First-principles data

| Crystal | Symmetry | Theory | Result |
|---|---|---|---|
| hcp Zr | - | DFT-r2SCAN | volume of the unit cell (2 atoms) 47.02 Å³; volume per atom 23.51 Å³ |
| LaYS2 | P4/mmm | DFT-r2SCAN | cell volume 93.77 Å³; number of formula units Z 1 |
| lonsdaleite Ge | - | PET-MAD-S 1.6 (machine-learned potential) | unit cell volume (4 atoms) 92.12 Å³ |
| GaP | - | MS2 | unit cell volume 165.7 Å³; number of formula units Z 4 |
| AuBPAs | Pmm2 | PET-OMat-S (machine-learned potential) | volume of the unit cell 66.75 Å³; number of formula units Z 1; volume per atom 16.69 Å³ |
| Y5CuIn4 | P4/mmm | PET-OMat-S (machine-learned potential) | conventional cell volume 255.1 Å³; number of formula units Z 1; volume per atom 25.51 Å³ |
| NbNi₄ | I4/m | DFT-PBEsol | volume of the conventional unit cell (Z = 2) 116.3 Å³ |
| K₄Sn₄As₂SbP | Cm | DFT-r2SCAN | volume of the conventional unit cell 778.1 Å³; number of atoms in the cell 24; volume per atom 32.42 Å³ |
| Ta₃NbC₅ | Cm | DFT-r2SCAN | unit cell volume (Z = 2) 218.0 Å³ |
| Ta3W3C5 | Cm | PET-MAD-S 1.6 (machine-learned potential) | conventional cell volume (Z = 2) 248.6 Å³; volume per atom 11.30 Å³ |
| Li₁₆Ta₂P₈O | R3̄ | MACE-MPA-0 (machine-learned potential) | volume of the conventional unit cell (hexagonal axes) 1288 Å³; number of formula units Z 3 |
| Cd₃HgTe₄ | Cm | Stillinger-Weber (force field) | cell volume V 542.6 Å³; number of formula units Z 2 |
| TlScTe₂ | R3̄m | DFT-PBEsol | unit cell volume (hexagonal axes) 363.0 Å³; number of formula units Z 3 |
| LiGa₃SnP₄ | R3m | r2SCAN+rVV10 | unit cell volume (hexagonal axes, 27 atoms) 577.8 Å³ |
| La₂PbBi | I4₁/amd | r2SCAN+rVV10 | cell volume (Z = 8) 1117 Å³; volume per atom 34.91 Å³ |
| Cu₂InTe₂S | Cc | r2SCAN+rVV10 | unit cell volume 593.8 Å³; number of formula units Z 4 |